Computed values

Crystal	Symmetry	Functional	net magnetic moment μ [μ_B/atom]
Mn2Pd3Ag4Au2 intermetallic	C2/m	PBEsol	0.78